First-principles data

rVV10 run on C3H9ClSi (space group P21/m, no. 11), under +1.8% shear between [001] and [010] finished: effective mass of electrons = 0.53 m_0